* amorphous Ni44P25Pt16Au15: DFT (r2SCAN) (remark: a learned potential made the glass) density ρ 11.7 g cm⁻³
* C3H7KN8O4 (space group P-1): r2SCAN+rVV10 cell volume per atom 10.1 A^3/atom
* Ni-Zn-In compound Ni2ZnIn2 (space group Immm, orthorhombic): DFT (r2SCAN) theoretical VBM–CBM gap 0.00 eV
* Ge2TeS3 (space group C2): revTPSS average electron effective mass 0.45 m_0
* Mn2FeGaC (manganese iron gallium carbide) (space group P2/m, monoclinic), N substitutional on C (NC), 1 in 6: PBEsol+DMFT long-time d-shell moment in the paramagnet (maximum over sites) 2.713 μB, largest unscreened (instantaneous) d-shell local moment 3.107 μB
* Sc2IrCuIn4 (space group Amm2): DFT (r2SCAN) theoretical VBM–CBM gap 0.00 eV
* NaO2Br (space group P2_1/c, monoclinic), (010) slab, 17.0 Å film: DFT-PBEsol CBM depth below vacuum 2.89 eV
* Fm-3m Pt(111) on Cmcm Hf3AlN(001): r2SCAN+rVV10 work of separation 5.41 J/m², shortest distance across the interface 2.38 Å, contact potential V_c 1.77 eV
* MnTaTe5 (manganese tantalum telluride) (space group Cmcm, orthorhombic): r2SCAN+rVV10 energy of exfoliation 21.2 meV Å⁻², exfoliation energy per atom 87 meV/atom, monolayer DOS at E_F 0.15 per eV per atom, monolayer WF 4.85 eV, monolayer thickness between outermost atomic centers 4.40 Å
* Ag-Au-Zn compound Ag5Au2Zn4 (space group C2/m, monoclinic): DFT (r2SCAN) 4d-projected local density of states at the Fermi level per eV per silver atom 0.034, 5d-projected local density of states at the Fermi level per eV per gold atom 0.056, 3d-projected local density of states at the Fermi level per eV per zinc atom 0.005
* Cs2PrNdS4 (space group P2/m): r2SCAN+rVV10 shifted to the HSE06 gap index of refraction at 589 nm for light polarized perpendicular to the ab-plane 2.22, refractive index at 589 nm for light polarized along b 2.33, refractive index along the a axis at 589 nm 2.33
* Rb6OTe2 (space group P-3m1, trigonal): DFT (r2SCAN) r2SCAN band gap before spin-orbit correction 1.92 eV
* Al4GeO8 (space group C2/m, monoclinic), neutral missing O atom (VO), site 4i at 0.17 0 0.22, O-rich: DFT (r2SCAN) defect formation energy 5.84 eV
* Y-Cu-Al compound Y3Cu2Al4 (space group C2/m, monoclinic): DFT (r2SCAN) per-atom electron population of the occupied Y(4d) states 2.2, centre of gravity of the occupied Y 4d states with respect to the Fermi energy -2.12 eV, per-atom electron population of the occupied Cu(3d) states 9.7, centre of gravity of the occupied Cu 3d states with respect to the Fermi energy -3.22 eV, per-atom electron population of the occupied Al(3p) states 2.4, centre of gravity of the occupied Al 3p states with respect to the Fermi energy -2.35 eV
* VSnO4 (vanadium tin oxide) (space group Pmc2_1, orthorhombic): DFT (r2SCAN) magnetic moment per atom 0.17 μB per atom
* AlB2-type vanadium diboride: revPBE+D3 aggregate shear modulus 277 GPa, Young's modulus (isotropic average) 641 GPa, isotropic Poisson's ratio 0.155, C11 749 GPa, C12 121 GPa, C13 136 GPa; vs expt.: Young's modulus = 510 GPa
* Th3P4 (space group I-43d), temperature: 600, bands: hse06, carriers: electrons, doping: 19: strained cells' levels (r2SCAN, without spin-orbit coupling) conduction-band deformation potential 4.5 eV
* Ti-Co-Pd-Ga compound TiCoPdGa (space group F-43m, cubic): DFT (r2SCAN) per-atom electron population of the occupied Ga(4s) states 1.2, centre of gravity of the occupied Ga 4s states with respect to the Fermi energy -7.59 eV, per-atom electron population of the occupied Ga(4p) states 2.7, centre of gravity of the occupied Ga 4p states with respect to the Fermi energy -3.61 eV
* Nd3GaO6 (neodymium gallium oxide) (space group Cmc2_1, orthorhombic): DFT (r2SCAN) enthalpy of formation -3.29 eV/atom
* NiGaSi (nickel gallium silicide) (space group P4/nmm, tetragonal): DFT (r2SCAN) unscreened Drude ħω_p 7.23 eV, lowest bare plasma energy over all polarisations 6.68 eV, lowest-energy plasmon 17.52 eV, −Re(ε)/Im(ε) at a wavelength of 633 nm 0.05, total solar absorptance of an opaque surface 34 %, light transmittance τ_v of a 10 nm layer 40 %
* Mg-Zr-Zn compound MgZrZn (space group P4/nmm, tetragonal): DFT-PBEsol average DOS within approximately ±0.2 eV of the Fermi level 0.560 states/eV per atom
* Rb2PdPtO4 (space group Amm2), +2.4% biaxial strain in the (100) plane: DFT (r2SCAN) average DOS within approximately ±0.2 eV of the Fermi level 0.747 states/eV per atom, E(ε) − E(0) 3.783 meV/atom, mean in-plane stress σ_∥ (positive = tensile) 1.331 GPa
* WRhPdPt (space group P4mm): DFT (r2SCAN) average Bader volume per W atom 12.9 Å^3, average Bader volume per Rh atom 15.0 Å^3, average Bader volume per Pd atom 15.1 Å^3, average Bader volume per Pt atom 16.7 Å^3
* ThCr2Si2-type YbIr2Si2: DFT (r2SCAN) reflectivity (450 nm) 41 %, reflectivity (550 nm) 46 %, reflectivity (633 nm) 51 %, reflectivity (650 nm) 52 %
* Mg-Rh-Bi compound MgRhBi2 (space group P-3m1, trigonal): DFT (r2SCAN) principal EFG component V_zz at the Bi site 11.0 ×10²¹ V/m², η_Q(Bi) 0.00, Bi quadrupolar coupling constant C_Q (absolute value) 112 MHz, frequency of the uppermost Bi NQR line 18.7 MHz
* Cs3Ce2BiSe6 (cesium cerium bismuth selenide) (space group C2/m, monoclinic): r2SCAN+rVV10 conduction-band density-of-states effective mass 13 m_0, effective DOS N_c (T = 300 K) 1.1e+21 cm⁻³, ΔE to next CB (same spin) 0.00 eV, energy of the opposite-spin conduction band minimum above the CBM 0.28 eV, m*_DOS,h 15 m_0, effective density of states at the valence band edge at 300 K 1.5e+21 cm⁻³
* BaAm(PO4)2 (space group C2/c): r2SCAN shifted to the HSE06 gap theoretical excess of the optical onset over the energy gap 0.05 eV, optical absorption edge at 10 μm⁻¹ (direct transitions only) 2.77 eV, α at 589 nm (direct transitions only) 0.75 per μm, η_max of an ideal 0.5 μm thick solar cell (direct transitions only) 19.6 %
* PbLa2SnO6 (lead lanthanum tin oxide) (space group R3, rhombohedral): hybrid DFT (HSE06) C13 71.21 GPa, C33 76.12 GPa, C44 42.79 GPa, Poisson's ratio (Voigt–Reuss–Hill average) 0.324, isotropic aggregate V_P 4.469 km s⁻¹, polycrystalline shear wave velocity 2.279 km s⁻¹
* Ag-Zn-Ga compound Ag3Zn8Ga2 (space group R-3m, rhombohedral): DFT (r2SCAN) cell volume per atom 16.1 A^3/atom
* Th3Cu4Si4 (thorium copper silicide) (space group Immm, orthorhombic): DFT (r2SCAN) magnetic moment per atom 0.00 μB per atom
* Zn4BiSe2Cl (space group I4/mmm, tetragonal): MACE-MPA-0 (machine-learned potential) bulk modulus B_0 55 GPa
* C14H12O8SZn (space group P2/c, monoclinic): r2SCAN+rVV10 per-atom electron population of the occupied Zn(3d) states 10, occupied Zn 3d band centre relative to the VBM -4.08 eV, per-atom electron population of the occupied H(1s) states 0.6, occupied H 1s band centre relative to the VBM -5.57 eV, per-atom electron population of the occupied C(2p) states 2.7, occupied C 2p band centre relative to the VBM -4.18 eV